HSE predicts that Ti replacing Al in melt-quenched amorphous aluminum-hafnium-oxygen (25 at.% Al, 12.5 at.% Hf and 62.5 at.% O) (remark: this method failed its lab check; a learned potential made the glass) has a site-to-site spread (1σ) of the (+1/0) transition level above the valence band maximum of 0.17 eV and a site-to-site spread (1σ) of the (0/-1) transition level above the valence band maximum of 0.38 eV. HSE predicts that V on Te's site in amorphous TeO2 (remark: this method failed its lab check; a learned potential made the glass; the carrier often lies away from the defect) has a site-to-site spread (1σ) of the (-1/-2) transition level above the valence band maximum of 0.36 eV and a site-to-site spread (1σ) of the (0/-2) transition level above the valence band maximum of 0.25 eV.